First-principles data

compound, space group, method, result
hexagonal PtSr3, "P6322, hexagonal", DFT-r2SCAN, elastic modulus c11 34.8 GPa; elastic modulus c12 13.6 GPa; elastic modulus c13 13.2 GPa; elastic modulus c33 41.7 GPa; elastic modulus c44 12.6 GPa
Ti2Ni2Pt, P4/mbm, DFT-r2SCAN, elastic modulus c11 335 GPa; elastic modulus c12 150 GPa; elastic modulus c13 146 GPa; elastic modulus c33 279 GPa; elastic modulus c44 85.4 GPa; elastic modulus c66 103 GPa
Ir2HfAl, I4/mmm, DFT-r2SCAN, elastic modulus c11 346 GPa; elastic modulus c12 196 GPa; elastic modulus c13 164 GPa; elastic modulus c33 393 GPa; elastic modulus c44 117 GPa; elastic modulus c66 176 GPa
monoclinic Pt6Rh2V, "C2/m, monoclinic", DFT-r2SCAN, elastic modulus c44 134 GPa; elastic modulus c55 95.4 GPa; elastic modulus c66 142 GPa; elastic modulus c15 22.0 GPa; elastic modulus c25 -1.0 GPa; elastic modulus c35 -15.6 GPa